Calculated properties

crystal; space group; theory; result
C₂BrNO; No. 2; HSE06+D3; cell volume V (10 atoms) 205.6 Å³
Al8Pb; I4/mmm; HSE06; "unit-cell volume 329.0 Å³; number of atoms in the cell 18; volume per atom 18.28 Å³"
MoP₂; No. 12; PBEsol; volume of the conventional unit cell (12 atoms) 171.9 Å³
Ba₃Mg₃Pd₃Zn₂Cd; No. 8; BEEF-vdW; "unit cell volume 671.0 Å³; number of formula units Z 2"
Mo; Fm-3m; PBE; "unit cell volume 64.61 Å³; number of atoms in the cell 4"
Pb₂HfSnO₆; No. 146; r2SCAN+rVV10; cell volume V (hexagonal axes, 30 atoms) 492.6 Å³
SrLiTeF; No. 129; r²SCAN; "unit cell volume 177.0 Å³; number of formula units Z 2; volume per atom 22.13 Å³"
chalcopyrite CuBS₂; -; r²SCAN; cell volume (Z = 4) 224.8 Å³
LuSc₂Ir₂Ga₃; No. 156; PBE; "volume of the conventional unit cell 149.0 Å³; number of formula units Z 1; volume per atom 18.63 Å³"
Sr₂YBiSe₅; No. 12; r2SCAN+rVV10; unit-cell volume (36 atoms) 1112 Å³
ZnHgSnGeP₄; No. 82; PBEsol; "volume of the unit cell 354.6 Å³; number of atoms in the cell 16"
SrCdOTe; P63mc; HISS; cell volume (8 atoms) 206.3 Å³